{"formula": "niobium oxyphosphate", "sg": "Pna21, orthorhombic", "xc": "r²SCAN", "calculated band-gap energy [eV]": 2.90}
{"formula": "Nb5SiB2", "sg": "I4/mcm", "xc": "r²SCAN", "calculated band-gap energy [eV]": 0.00, "measured": "band gap = 0 eV (Mo5SiB2 type (T2 phase), a metal, no gap)"}
{"formula": "Cs2K3IrO6", "sg": "C2/m, monoclinic", "xc": "r²SCAN", "calculated band-gap energy [eV]": 0.17}
{"formula": "Sn3Se5", "sg": "Pnma, orthorhombic", "xc": "r2SCAN+rVV10", "calculated band-gap energy [eV]": 0.57}
{"formula": "Ag2TeCl6", "sg": "R-3, rhombohedral", "xc": "HSE06", "calculated band-gap energy [eV]": 3.45}
{"formula": "Cr7Ge", "sg": "Pm-3, cubic", "case": "+1% (001) biaxial strain", "xc": "r²SCAN", "calculated band-gap energy [eV]": 0.00}
{"formula": "La2MgWO6", "sg": "P-1, triclinic", "xc": "HSE06", "calculated band-gap energy [eV]": 1.60}
{"formula": "L12 scandium trialuminide", "xc": "GGA-PBEsol", "calculated band-gap energy [eV]": 0.00}
{"formula": "Fe4O4(AsO4)3", "sg": "P-43m", "xc": "HSE06", "calculated band-gap energy [eV]": 1.58}
{"formula": "Sc3Zr4Ti", "sg": "Pmm2, orthorhombic", "xc": "r²SCAN", "calculated band-gap energy [eV]": 0.00}
{"formula": "Li7TaO6", "sg": "R3, rhombohedral", "case": "+2.4% uniaxial deformation along [0001]", "xc": "WC", "calculated band-gap energy [eV]": 4.41}
{"formula": "calcium fluoride", "sg": "P42/mnm, tetragonal", "xc": "sX-LDA", "calculated band-gap energy [eV]": 8.92, "measured": "CaF2 (Fm-3m): band gap = 12.0 eV (approximate value)"}
{"formula": "Tl5SrTiNbSe8", "sg": "P21, monoclinic", "case": "start: r²SCAN", "xc": "GW (G0W0@r2SCAN)", "calculated band-gap energy [eV]": 2.71}
{"formula": "BaCd", "sg": "Cmcm", "case": "no spin", "xc": "r²SCAN", "calculated band-gap energy [eV]": 0.00}
{"formula": "Tl2HgGeTe4", "sg": "I-42m", "xc": "HSE06", "calculated band-gap energy [eV]": 0.41}
{"formula": "Al8OsW11O48", "sg": "P1, triclinic", "xc": "r2SCAN0", "calculated band-gap energy [eV]": 3.48}